* monoclinic Ge$_{3}$N$_{8}$Si$_{3}$ [C2, monoclinic]: PET-MAD-S 1.6+D3(BJ) (machine-learned potential) conventional cell volume 287.3 Å³, number of formula units Z 2, volume per atom 10.26 Å³
* cubic CaO$_{4}$Sr$_{3}$ [Pm$\bar{3}$m, cubic]: SevenNet-0 (machine-learned potential) conventional cell volume 134.8 Å³, number of atoms in the cell 8
* SnRuTe [P21/c]: r2SCAN+rVV10 conventional cell volume (12 atoms) 259.4 Å³
* TiCoCuAl [P4mm]: SevenNet-0 (machine-learned potential) conventional cell volume (4 atoms) 52.51 Å³
* monoclinic IrMnS$_{4}$ [P2$_{1}$/c, monoclinic]: DFT-PBEsol conventional cell volume (12 atoms) 165.4 Å³
* monoclinic C$_{10}$H$_{11}$N$_{3}$O [Cc, monoclinic]: r2SCAN+rVV10 conventional cell volume 930.0 Å³, number of formula units Z 4
* monoclinic GaH$_{4}$LiO$_{4}$ [P2/m, monoclinic]: PBE+D3(BJ) conventional cell volume (Z = 1) 76.20 Å³, volume per atom 7.620 Å³
* trigonal Hf$_{2}$N$_{3}$Y [P$\bar{3}$m1, trigonal]: DFT-r2SCAN conventional cell volume (6 atoms) 74.52 Å³
* alpha-quartz silicon(IV) oxide [P3$_{1}$21, trigonal]: MACE-MPA-0 (machine-learned potential) conventional cell volume (9 atoms) 120.4 Å³
* tetragonal CCo$_{2}$FeSc [P4/mmm, tetragonal]: DFT-PBEsol conventional cell volume (5 atoms) 53.38 Å³
* tetragonal BiHfTi$_{2}$ [P4/mmm, tetragonal]: PET-OMat-S (machine-learned potential) conventional cell volume (4 atoms) 81.14 Å³
* BeCd2Te3 [P3m1]: DFT-r2SCAN conventional cell volume 371.5 Å³, number of formula units Z 2, volume per atom 30.95 Å³
* rhombohedral BaCd$_{2}$O$_{8}$P$_{2}$ [R$\bar{3}$, rhombohedral]: DFT-r2SCAN conventional cell volume (hexagonal axes, 39 atoms) 512.9 Å³
* tetragonal SbTeY [P4/nmm, tetragonal]: DFT-PBE conventional cell volume (6 atoms) 170.3 Å³
* orthorhombic NiP$_{2}$V [Pnma, orthorhombic]: DFT-r2SCAN conventional cell volume 195.7 Å³, number of atoms in the cell 16
* orthorhombic Ba$_{3}$HfO$_{9}$Ti$_{2}$ [Amm2, orthorhombic]: DFT-r2SCAN conventional cell volume (Z = 2) 407.3 Å³
* monoclinic Nb$_{3}$PtTa [Cm, monoclinic]: PET-OMat-S (machine-learned potential) conventional cell volume (10 atoms) 177.0 Å³
* ZrTaSi2O7 [C2]: DFT-r2SCAN (remark: doubtful: the cells may be in different spin or electronic states, so their differences needn't come from the stated change) conventional cell volume (22 atoms) 261.0 Å³
* monoclinic lutetium orthotantalate [P2/c, monoclinic]: PET-MAD-S 1.6 (machine-learned potential) conventional cell volume 141.7 Å³, number of formula units Z 2, volume per atom 11.81 Å³
* orthorhombic AcAl$_{5}$Cu$_{2}$ [Immm, orthorhombic]: DFT-r2SCAN conventional cell volume (Z = 2) 290.9 Å³
* trigonal Al$_{2}$SiSnSr [P3m1, trigonal]: DFT (LDA) conventional cell volume 120.2 Å³, number of formula units Z 1, volume per atom 24.04 Å³
* monoclinic K$_{3}$La$_{2}$S$_{6}$Tb [C2/m, monoclinic]: MACE-MPA-0 (machine-learned potential) conventional cell volume 684.8 Å³, number of formula units Z 2, volume per atom 28.53 Å³
* cubic Cl$_{6}$K$_{2}$Ni [Fm$\bar{3}$m, cubic]: r2SCAN+rVV10 conventional cell volume 846.0 Å³, number of atoms in the cell 36
* calcium ferrite-type NaO$_{4}$Rh$_{2}$: DFT-PBEsol conventional cell volume 290.6 Å³, number of atoms in the cell 28
* CoSe [P63/mmc]: LAK conventional cell volume (Z = 2) 61.54 Å³
* rhombohedral Br$_{2}$CdP$_{2}$Y$_{2}$ [R3m, rhombohedral]: DFT-PBE conventional cell volume (hexagonal axes) 1256 Å³, number of atoms in the cell 42, volume per atom 29.91 Å³
* trigonal As$_{6}$Ga$_{5}$In [P3m1, trigonal]: MACE-MPA-0+D3(BJ) (machine-learned potential) conventional cell volume 285.5 Å³, number of formula units Z 1
* monoclinic tricalcium dinitride [C2/m, monoclinic]: DFT-r2SCAN conventional cell volume 1043 Å³, number of formula units Z 12
* tetragonal HfO$_{7}$Sr$_{3}$Ti [I4mm, tetragonal]: DFT-PBEsol conventional cell volume 328.5 Å³, number of formula units Z 2
* huntite-type erbium ferroborate [R32, rhombohedral]: r2SCAN+U conventional cell volume (hexagonal axes) 594.6 Å³, number of formula units Z 3
* MgSc2Ga2 [P4/mbm]: DFT-PBEsol conventional cell volume 193.9 Å³, number of atoms in the cell 10
* aluminium antimonide: RPBE conventional cell volume 245.8 Å³, number of formula units Z 4